Formula	Space group	Method	Result
Cs4Au3	I-43d	r2SCAN	energy above the convex hull 14 meV/atom; cohesive energy (E_coh) 2.17 eV/atom; Fermi-level density of states 1.10 per eV per atom; bare electronic specific heat coefficient γ 18.13 mJ/(mol K²); volumetric mass density 5.91 g cm⁻³; formation energy E_f calculated with spin–orbit coupling (SOC) -0.265 eV/atom
Ti13S24	P-1	r2SCAN	energy above the convex hull 0.0 meV/atom; cohesive energy (E_coh) 5.10 eV/atom; Fermi-level density of states 0.40 per eV per atom; bare electronic specific heat coefficient γ 34.8 mJ/(mol K²); volumetric mass density 3.24 g cm⁻³
Y5Zn4In	P4/mmm	r2SCAN	energy above the convex hull 9 meV/atom; cohesive energy (E_coh) 3.33 eV/atom; Fermi-level density of states 0.84 per eV per atom; bare electronic specific heat coefficient γ 19.9 mJ/(mol K²); volumetric mass density 5.83 g cm⁻³
VPt3Zn2	P4/mmm	r2SCAN	energy above the convex hull 8 meV/atom; cohesive energy (E_coh) 4.75 eV/atom; Fermi-level density of states 0.35 per eV per atom; bare electronic specific heat coefficient γ 4.98 mJ/(mol K²); volumetric mass density 14.87 g cm⁻³; formation energy E_f calculated with spin–orbit coupling (SOC) -0.615 eV/atom
V5RhPd4	P4/mmm	r2SCAN	energy above the convex hull 73 meV/atom; cohesive energy (E_coh) 4.78 eV/atom; Fermi-level density of states 0.80 per eV per atom; bare electronic specific heat coefficient γ 18.9 mJ/(mol K²); volumetric mass density 9.23 g cm⁻³
HfPdPtZn	I-4m2	r2SCAN	energy above the convex hull 56 meV/atom; cohesive energy (E_coh) 5.26 eV/atom; Fermi-level density of states 0.23 per eV per atom; bare electronic specific heat coefficient γ 2.16 mJ/(mol K²); volumetric mass density 14.28 g cm⁻³; formation energy E_f calculated with spin–orbit coupling (SOC) -0.847 eV/atom
MnNi5Zn6	Immm	r2SCAN	energy above the convex hull 20 meV/atom; cohesive energy (E_coh) 3.17 eV/atom; Fermi-level density of states 0.33 per eV per atom; bare electronic specific heat coefficient γ 9.4 mJ/(mol K²); volumetric mass density 8.57 g cm⁻³
ordered Hf0.5Zr0.25Ti0.25N	P2/m	r2SCAN	energy above the convex hull 63 meV/atom; cohesive energy (E_coh) 7.17 eV/atom; Fermi-level density of states 0.35 per eV per atom; bare electronic specific heat coefficient γ 1.66 mJ/(mol K²); volumetric mass density 10.17 g cm⁻³; formation energy E_f calculated with spin–orbit coupling (SOC) -1.885 eV/atom
Sr3Mg4Ag4	Immm	r2SCAN	energy above the convex hull 13 meV/atom; cohesive energy (E_coh) 2.38 eV/atom; Fermi-level density of states 0.50 per eV per atom; bare electronic specific heat coefficient γ 13.1 mJ/(mol K²); volumetric mass density 4.52 g cm⁻³
NbNi2Ir	P4/mmm	r2SCAN	energy above the convex hull 39 meV/atom; cohesive energy (E_coh) 6.11 eV/atom; Fermi-level density of states 0.33 per eV per atom; bare electronic specific heat coefficient γ 3.16 mJ/(mol K²); volumetric mass density 12.77 g cm⁻³; formation energy E_f calculated with spin–orbit coupling (SOC) -0.395 eV/atom
Ba2Au4Zn3Ge	P-4m2	r2SCAN	energy above the convex hull 46 meV/atom; cohesive energy (E_coh) 3.15 eV/atom; Fermi-level density of states 0.35 per eV per atom; bare electronic specific heat coefficient γ 8.3 mJ/(mol K²); volumetric mass density 9.79 g cm⁻³; formation energy E_f calculated with spin–orbit coupling (SOC) -0.554 eV/atom
CrNb3S6	P6322	r2SCAN	energy above the convex hull 0.0 meV/atom; cohesive energy (E_coh) 5.37 eV/atom; Fermi-level density of states 0.13 per eV per atom; bare electronic specific heat coefficient γ 3.1 mJ/(mol K²); volumetric mass density 4.91 g cm⁻³
RhZn7	Fm-3m	r2SCAN	energy above the convex hull 45 meV/atom; cohesive energy (E_coh) 2.15 eV/atom; Fermi-level density of states 0.31 per eV per atom; bare electronic specific heat coefficient γ 5.84 mJ/(mol K²); volumetric mass density 8.49 g cm⁻³
Ba6Ge2Bi	Immm	r2SCAN	energy above the convex hull 73 meV/atom; cohesive energy (E_coh) 3.17 eV/atom; Fermi-level density of states 0.26 per eV per atom; bare electronic specific heat coefficient γ 5.58 mJ/(mol K²); volumetric mass density 5.13 g cm⁻³; formation energy E_f calculated with spin–orbit coupling (SOC) -0.687 eV/atom
Ca2NiIr3Sb4	P-4m2	r2SCAN	energy above the convex hull 84 meV/atom; cohesive energy (E_coh) 4.56 eV/atom; Fermi-level density of states 0.51 per eV per atom; bare electronic specific heat coefficient γ 12.0 mJ/(mol K²); volumetric mass density 9.40 g cm⁻³; formation energy E_f calculated with spin–orbit coupling (SOC) -0.506 eV/atom
SrAgSnTe3	P21/m	r2SCAN+rVV10	energy above the convex hull 85 meV/atom; cohesive energy (E_coh) 3.42 eV/atom; Fermi-level density of states 0.49 per eV per atom; bare electronic specific heat coefficient γ 6.90 mJ/(mol K²); volumetric mass density 6.22 g cm⁻³; formation energy E_f calculated with spin–orbit coupling (SOC) -0.728 eV/atom
ErCoGe2	Cmcm	r2SCAN	energy above the convex hull 25 meV/atom; Fermi-level density of states 0.41 per eV per atom; bare electronic specific heat coefficient γ 3.84 mJ/(mol K²); volumetric mass density 8.99 g cm⁻³
Hf2Pt2Sn	P4/mbm	r2SCAN	energy above the convex hull 159 meV/atom; cohesive energy (E_coh) 6.45 eV/atom; Fermi-level density of states 0.37 per eV per atom; bare electronic specific heat coefficient γ 4.35 mJ/(mol K²); volumetric mass density 14.98 g cm⁻³; formation energy E_f calculated with spin–orbit coupling (SOC) -0.969 eV/atom
Y2MnNi4Ge3	P-4m2	r2SCAN	energy above the convex hull 26 meV/atom; cohesive energy (E_coh) 4.81 eV/atom; Fermi-level density of states 0.61 per eV per atom; bare electronic specific heat coefficient γ 14.4 mJ/(mol K²); volumetric mass density 7.21 g cm⁻³
Ru6Al5P	Immm	r2SCAN	energy above the convex hull 0.0 meV/atom; cohesive energy (E_coh) 5.64 eV/atom; Fermi-level density of states 0.58 per eV per atom; bare electronic specific heat coefficient γ 16.6 mJ/(mol K²); volumetric mass density 8.23 g cm⁻³
Y7Pd2Te2	Imm2	r2SCAN	energy above the convex hull 0.0 meV/atom; cohesive energy (E_coh) 4.72 eV/atom; Fermi-level density of states 0.73 per eV per atom; bare electronic specific heat coefficient γ 18.9 mJ/(mol K²); volumetric mass density 5.95 g cm⁻³; formation energy E_f calculated with spin–orbit coupling (SOC) -0.934 eV/atom
Ca2YAg	P4mm	r2SCAN	energy above the convex hull 56 meV/atom; cohesive energy (E_coh) 2.91 eV/atom; Fermi-level density of states 0.60 per eV per atom; bare electronic specific heat coefficient γ 5.60 mJ/(mol K²); volumetric mass density 3.54 g cm⁻³
Hf6RhGa2	P-62m	r2SCAN	energy above the convex hull 23 meV/atom; cohesive energy (E_coh) 5.98 eV/atom; Fermi-level density of states 0.97 per eV per atom; bare electronic specific heat coefficient γ 20.61 mJ/(mol K²); volumetric mass density 12.34 g cm⁻³; formation energy E_f calculated with spin–orbit coupling (SOC) -0.504 eV/atom
LaNi5In	P63/mmc	r2SCAN	energy above the convex hull 0.0 meV/atom; cohesive energy (E_coh) 4.49 eV/atom; Fermi-level density of states 0.80 per eV per atom; bare electronic specific heat coefficient γ 13.30 mJ/(mol K²); volumetric mass density 8.75 g cm⁻³